{"formula": "AlAs", "xc": "GGA-PBEsol", "conventional cell volume [Å³]": 183.4, "number of atoms in the cell": 8}
{"formula": "ordered Sn0.25Ge0.125Si0.625", "sg": "Imm2", "xc": "r²SCAN", "conventional cell volume (32 atoms) [Å³]": 764.6}
{"formula": "zinc-blende GaP", "sg": "F-43m", "xc": "MACE-MPA-0 (machine-learned potential)", "conventional cell volume (Z = 4) [Å³]": 167.1, "volume per atom [Å³]": 20.88}
{"formula": "IrZn2Ge", "sg": "P63/mmc", "xc": "LDA+SOC", "conventional cell volume [Å³]": 118.6, "number of atoms in the cell": 8}
{"formula": "SnSe", "sg": "P4/nmm", "xc": "DFT-LDA", "conventional cell volume (4 atoms) [Å³]": 101.5}
{"formula": "Ca3HfO5", "sg": "P-1", "xc": "r²SCAN", "conventional cell volume (36 atoms) [Å³]": 476.6}
{"formula": "V3Fe3Si2", "sg": "R-3m", "xc": "r²SCAN", "conventional cell volume (hexagonal axes) [Å³]": 868.3, "number of atoms in the cell": 72, "volume per atom [Å³]": 12.06}
{"formula": "AuCd2InSe4", "sg": "Cm", "xc": "GGA-PBEsol", "conventional cell volume (16 atoms) [Å³]": 439.8, "volume per atom [Å³]": 27.49}